Calculated properties

Task: estimate the r2SCAN+rVV10 result for Tl3PaPu2Te6 in C2/m.
Answer: E_above_hull 6 meV per atom, cohesive energy per atom 4.00 eV per atom, electronic DOS g(E$_F$) 0.76 per eV per atom, bare electronic specific heat coefficient γ 21.6 mJ/(mol K²), crystallographic density D$_x$ 8.15 g/cc and spin-orbit-corrected formation energy per atom -0.906 eV per atom